Simulation summary

Hf₄SnS₈ (R3̄m, No. 166) by r2SCAN → minimum Hf–S interatomic distance 2.54 Å, minimum Sn–S interatomic distance 2.84 Å
BaMnBiF(100) surface (P4/nmm, No. 129), terminated by BaMnBiF over BaMnBiF by r2SCAN+rVV10 → site-projected magnetic moment of the outermost Mn atoms 4.26 Bohr magnetons
BeZnSn₂As₄ (I4̄, No. 82) by r2SCAN with spin–orbit coupling (remark: The undoped crystal's own electrons and holes change the coefficient by 10 μV/K or more up to 10¹⁸ per cm³ at 900 K, and the second set's often at heavier doping and lower temperature too. Those values hang on the gap, and on giving electrons and holes the same relaxation time. r2SCAN usually makes a gap too narrow. HSE06 gives these bands a gap of 1.09 eV) → intrinsic electrical conductivity divided by the relaxation time at 600 K 0.0031 ×10¹⁸ per Ω m s, intrinsic electrical conductivity divided by the relaxation time at 900 K 0.070 ×10¹⁸ per Ω m s
NiAs-type platinum monobismuthide(213̄0) surface by r2SCAN → work function 4.32 eV